First-principles data

crystal, symmetry, method, result
Bi1 In1 Mg4, "P4/mmm, No. 123", r2SCAN, atomic volume 26.8 Å³/atom
K1 O8 Os2 Rb1, "I-4m2, No. 119", r2SCAN, mh (∥ ab) 8.7 m_e; hole effective mass along c 10 m_e